Ba₂InZn₂ (space group #71) by r2SCAN meta-GGA -> imaginary part of the interband dielectric function at 3 eV 9.8, imaginary part of the interband dielectric function at 5 eV 4.0